Computed values

Compound  Symmetry  Functional  Result
NbLiB4  Pmmm  PBE  unit cell volume (Z = 1) 53.22 Å³
ZnPtRhTi  F-43m  r²SCAN  unit cell volume (16 atoms) 229.6 Å³
Mg3SeTe2  I-4m2  LDA  unit cell volume (12 atoms) 365.5 Å³
PbAg2GeSe4  Ama2  MACE-MPA-0 (machine-learned potential)  unit cell volume (Z = 4) 826.3 Å³
Zn2CaSb2  P-3m1  PET-OMAD-S (machine-learned potential)  unit cell volume 123.4 Å³; number of formula units Z 1
Ga5As3Te3  Cm  r2SCAN+rVV10  unit cell volume (22 atoms) 572.7 Å³
TiTaAl6  P4/mmm  r²SCAN  unit cell volume 125.2 Å³; number of atoms in the cell 8
IrFe3  P63/mmc  PBE  unit cell volume (Z = 2) 96.56 Å³; volume per atom 12.07 Å³